First-principles data

With evGW0@r²SCAN, we obtain for MgIn2Se2Te2 in C2 (-3.6% biaxial strain in the (001) plane) a theoretical smallest direct gap of 2.128 eV.